DFT results

| Compound | Symmetry | System | Method | Anisotropic Eliashberg Tc with the r2SCAN functional (incl. SOC correction, if any) [K] |
|---|---|---|---|---|
| In4As3Se | I-42m | - | anisotropic Eliashberg theory in r2SCAN | 0.0 |
| orthorhombic B₈MoRu₃ | Pmm2 | spin-orbit: if heavy | anisotropic Eliashberg theory in r2SCAN | 0.1 |